We ran PBEsol on Nb₁₅Sn (space group Pm-3m) and found that its cell volume V is 282.9 Å³ and its number of atoms in the cell is 16.
We ran PBEsol+U on Ba2SnTiO6 (space group P4mm) and found that its unit-cell volume is 135.9 Å³ and its number of atoms in the cell is 10.